Computed values

orthorhombic CaPbHf2O6 (#44), under biaxial strain of +1% in the (100) plane by HSE06 → theoretical smallest direct gap 4.601 eV
trigonal NaLiUBr6 (#163) by HSE06 → largest absolute integrated magnetization in any U atomic sphere 1.94 μ_B
NaSbP2S6 (P21) by HSE06 → theoretical band-gap energy 3.04 eV
rhombohedral Al7As2Sb5 (#160), +2% uniaxial deformation along [11-20], cell otherwise fixed by r²SCAN → minimum optical phonon frequency ω_min at the Γ point (imaginary modes negative) 33.44 cm⁻¹
monoclinic CaP3 (#12) by r2SCAN shifted to the HSE06 gap → theoretical offset of the absorption onset above the band gap 0.39 eV, absorption threshold for vertical transitions at α = 10 μm⁻¹ 2.16 eV, α_direct at λ = 589 nm 7.9 per μm, ideal solar cell efficiency for a 0.5 μm thick absorber with direct absorption only 19.3 %
tetragonal ordered Ga0.5Al0.5Sb (#122) by r2SCAN with the gap of HSE06, with independent particles → 365 nm k value of the film 1.59, real part of the film's complex refractive index at 365 nm 4.09
tetragonal Ca2GeSiN4 (#82), La substituting for Ca (La_Ca), site at 0 0 0, multiplicity 2, Wyckoff letter a by HSE06 → ε(+/-) − E_v 3.95 eV, E_c − ε(+/-) 1.06 eV, ε(-/3-) − E_v 4.31 eV, E_c − ε(-/3-) 0.70 eV
CaSc4O6 (Cmcm) by r²SCAN → width of the transparency window above the lowest plasmon 2.85 eV, spectral width of the hyperbolic region 0.69 eV, CIELAB chroma 87, CIE L* 68, CIELAB a* 27, CIE b* 83
La2AcGaN4 (Cmcm) by r²SCAN → energy above the convex hull 58 meV per atom, E_coh 5.40 eV atom⁻¹, mass density 7.59 g/cm3, formation energy per atom including spin-orbit coupling -1.228 eV atom⁻¹
trigonal Nb3SBr4Cl3 (#156) by r2SCAN+rVV10 shifted to the HSE06 gap → refractive index in the long-wavelength limit 2.58, ε_∞ 6.63, index of refraction at 589 nm 2.37, long-wavelength Δn 0.414, Δn at 589 nm 0.251, absorption threshold for vertical transitions at α = 1 μm⁻¹ 1.71 eV
AgMgBeAlTe4 (I-4) by r2SCAN+rVV10 → theoretical band-gap energy 2.40 eV
monoclinic Ta2WTe6 (#12) by LDA → theoretical band-gap energy 0.00 eV
triclinic Ba2Te3 (#2) by HSE06 + spin-orbit coupling → S_undoped(900 K) with DOS scattering -736 μV/K
monoclinic Fe2CoPt8 (#12) by r²SCAN → DOS at the Fermi level 0.71 per eV per atom
tetragonal HfMo2Al2 (#127) by r²SCAN → ⟨V_Bader⟩(Hf) 15.1 Å3, ⟨V_Bader⟩(Mo) 22.8 Å3, ⟨V_Bader⟩(Al) 10.2 Å3
orthorhombic ordered Hg0.5Cd0.5S (#31), H in an interstitial position (H_i) by HSE06 → ε(+/0) − E_v 1.24 eV, donor ionization energy (+/0) 0.00 eV
BaNiPu2N4 (Cmcm) by r²SCAN → Ni magnetic moment -0.99 μ_B, Pu magnetic moment 3.49 μ_B
TaMnCoAl (F-43m), holes by r2SCAN + spin-orbit coupling (remark: The undoped crystal's own electrons and holes change the coefficient by 10 μV/K or more up to 10¹⁹ per cm³ at 600 K and up to 10²⁰ at 900 K, and the second set's often at heavier doping and lower temperature too. Those values hang on the gap, and on giving electrons and holes the same relaxation time. HSE06 gives these bands a gap of 1.33 eV) → (S²σ/τ)_max at room temperature 17 ×10¹⁰ W/(m K² s), (S²σ/τ)_max at T = 600 K 51 ×10¹⁰ W/(m K² s), (S²σ/τ)_max at T = 900 K 80 ×10¹⁰ W/(m K² s)
tetragonal CrRh2S4 (#91) by r²SCAN → heat of formation -0.65 eV atom⁻¹
tetragonal Cu6NbVTe8 (#111), Nb on the Cu site (Nb_Cu), at (0.5, 0, 0) on a 2e lattice site by r2SCAN+rVV10 with HSE06 band edges (remark: further charges may be stable) → 0–0 transition energy for electron capture starting from charge state +1 0.81 eV, d_FC (electron capture, initial charge state +1) 0.03 eV, luminescence peak if a centre of charge +1 captures an electron radiatively 0.77 eV, photoluminescence linewidth at room temperature for recombination of a conduction-band electron with the defect in charge state +1 0.10 eV
orthorhombic TlCuZrS3 (#63) by GW (G0W0@r2SCAN) → spectral weight of the quasiparticle peak at the VBM 0.72, Z factor at the conduction band edge 0.75
zircon-type ScPO4 by rev-vdW-DF2 → heat of formation -3.05 eV atom⁻¹
trigonal HfNb3Al2C2 (#156) by r²SCAN → mean Bader effective charge Q_B of Hf 1.49 e, mean Bader effective charge Q_B of Nb 1.07 e, mean Bader effective charge Q_B of Al -0.42 e, mean Bader effective charge Q_B of C -1.93 e
cubic Cs4CaSn3Br12 (#229) by r2SCAN+rVV10 → energy above the convex hull 15 meV per atom, E_coh 3.24 eV atom⁻¹, mass density 4.10 g/cm3, formation energy per atom including spin-orbit coupling -1.558 eV atom⁻¹
monoclinic Ni3Pt2Cu2 (#12) by r²SCAN → density of states at the Fermi level with spin-orbit coupling 0.97 per eV per atom, cohesive energy including spin-orbit coupling 4.59 eV atom⁻¹
orthorhombic Sr2CaPd (#62) by r²SCAN → magnetic moment 0.00 μB per atom
tetragonal Rb5PTe (#123) by r2SCAN+rVV10 → shortest Rb–P bond length 3.38 angstrom, shortest Rb–Rb distance 3.62 angstrom, shortest Rb–Te bond length 3.87 angstrom
tetragonal CrNi7 (#123) by MEAM (force field) (remark: without LO-TO splitting) → top zone-centre optical mode 303 cm⁻¹
trigonal SrSnTeO6 (#149), Te on the Sn site (Te_Sn) by HSE06 (remark: further charges may be stable) → ε(2+/0) − E_v 2.65 eV, E_c − ε(2+/0) 1.94 eV
triclinic C6H17NO2P2 (#2) by r2SCAN+rVV10 → bulk modulus B 14 GPa
monoclinic Ti4O3F9 (#5) by r2SCAN+U → electron mass parallel to the b-axis 2.2 m_e, effective mass of electrons at an angle of 11° to [101] 2.3 m_e, effective mass of electrons at an angle of 13° to [10−1] 3.0 m_e
orthorhombic CsBeCrSe3 (#63), 300 K by r2SCAN+rVV10 → frequency ω at which the normalized cumulative κ_L of 100 nm grains reaches 50% 78 cm⁻¹, frequency ω at which the normalized cumulative κ_L of 100 nm grains reaches 90% 181 cm⁻¹